DFT results

HSE run on 3R-WS2, vanadium replacing tungsten finished: acceptor ionization energy (0/-) = 0.09 eV, charge-state transition level (0/-) under the CBM = 1.51 eV